Computed values

- NpPu2N3 [Immm], 237Np Mössbauer parameters: r²SCAN Np isomer shift δ (vs. NpAl2) -5 mm/s
- CsNpV2O8 [C2/m], 237Np Mössbauer parameters: r²SCAN Np isomer shift δ (vs. NpAl2) -39 mm/s
- TlNpSe2Cl [P2_1/m], 237Np Mössbauer parameters: r2SCAN+rVV10 Np isomer shift δ (vs. NpAl2) -1 mm/s
- Cs3Ba2NpSe6 [C2/m], 237Np Mössbauer parameters: r2SCAN+rVV10 Np isomer shift δ (vs. NpAl2) -12 mm/s
- K4MnNp3O12 [Im-3m], 237Np Mössbauer parameters: r²SCAN Np isomer shift δ (vs. NpAl2) -60 mm/s
- K3Np(PO4)2 [P21/m], 237Np Mössbauer spectrum: r²SCAN Np isomer shift δ (vs. NpAl2) 35 mm/s
- K3ScNp2Te6 [C2/m], 237Np Mössbauer parameters: r2SCAN+rVV10 Np isomer shift δ (vs. NpAl2) 24 mm/s
- Np(PO4)F [Pnma], 237Np Mössbauer spectrum: r²SCAN Np isomer shift δ (vs. NpAl2) -6 mm/s
- NpCoGe2 [Cmcm], 237Np Mössbauer parameters: r²SCAN Np isomer shift δ (vs. NpAl2) 17 mm/s
- KNp2Cl8 [P-1], 237Np Mössbauer spectrum: r²SCAN Np isomer shift δ (vs. NpAl2) 15 mm/s
- neptunium hexaboride (NpB6) [Pm-3m], 237Np Mössbauer parameters: r²SCAN Np isomer shift δ (vs. NpAl2) 37 mm/s
- NaAg2Np3S8 [R3m], 237Np Mössbauer parameters: r2SCAN+rVV10 Np isomer shift δ (vs. NpAl2) -4 mm/s